Compound; Symmetry; Method; Result
SrEuAu₂Sb₂; P3̄m1, No. 164; r2SCAN+rVV10; "magnitude of the Eu spin magnetic moment with spin-orbit coupling 6.84 μ_B; net μ_spin (SOC) 6.96 μB per formula unit"
RbGdBeTe₃; Cmcm, No. 63; r2SCAN+rVV10; magnitude of the Gd spin magnetic moment with spin-orbit coupling 6.99 μ_B